{"formula": "CsKCu4Si2", "sg": "P63/mmc", "xc": "r²SCAN+rVV10", "total spin moment [μB per formula unit]": 0.00}
{"formula": "Na3CrH6", "sg": "R-3", "xc": "B3PW91", "net moment per formula unit [μB]": 3.0}
{"formula": "Nb3VS6", "sg": "P6322", "xc": "r²SCAN+rVV10", "remark": "the magnetic order is undecided", "total spin moment [μB/formula unit]": 0.00}
{"formula": "Ba2NiCrO6", "sg": "P4/mmm", "xc": "r²SCAN", "remark": "another spin order may be lower", "magnetic moment per formula unit [μB]": 2.01}
{"formula": "La₃RuSbSiO₂Br", "sg": "P4/nmm, #129", "xc": "r²SCAN", "total spin moment [μB per formula unit]": 0.00}
{"formula": "YTiO₃", "sg": "R3c, #161", "xc": "HSE06", "total spin moment [μB per formula unit]": 1.0}
{"formula": "AgMnCrTe₄", "sg": "Imma, #74", "xc": "PBE", "net moment [μB/formula unit]": 6.11}
{"formula": "KTlPb₂S₃", "sg": "P2₁/m, #11", "xc": "r²SCAN+rVV10", "total magnetic moment per formula unit [μB]": 0.00}
{"formula": "SrCaZr₂O₆", "sg": "Pmn2₁, #31", "xc": "r²SCAN", "magnetic moment per formula unit [μB]": 0.00}
{"formula": "LiPbNpBr₆", "sg": "P-31c, #163", "xc": "r²SCAN+U", "net magnetic moment [μB per formula unit]": 4.00}
{"formula": "FeNiGe₄", "sg": "Cmmm, #65", "xc": "optB88-vdW", "remark": "another spin order may be lower", "magnetic moment [μB per formula unit]": 0.86}
{"formula": "BaMg₂Pb₂", "sg": "P4/nmm, #129", "xc": "r²SCAN+rVV10", "magnetic moment [μB/formula unit]": 0.00}